First-principles data

ScMo2B4 (space group Immm, no. 71) / PET-OMAD-S (machine-learned potential) / lowest optical phonon at the zone centre (negative if imaginary) 156.8 cm⁻¹
Cs2RbGe2Br7 (space group C2/m, no. 12) / r²SCAN+rVV10 / energy above hull 22 meV/atom / cohesive energy 3.08 eV/atom / density 4.05 g/cm³
ordered SrCu3Ga0.5Al0.5 (space group R-3m, no. 166) / r²SCAN / electrons per atom (filled shells, Al 3p) 3.1 / band centre from the Fermi level (filled shells, Al 3p) -2.51 eV
ZnGaAl6 (space group P4/mmm, no. 123) / r²SCAN / elastic constant (C11) 135 GPa / elastic constant (C12) 62.0 GPa / elastic constant (C13) 62.7 GPa / elastic constant (C33) 133 GPa / elastic constant (C44) 34.8 GPa / elastic constant (C66) 34.9 GPa